r2SCAN meta-GGA predicts that Cu₂CaF₆ (I4/mmm) has a valence-band hole effective mass within the ab plane of 1.3 mₑ.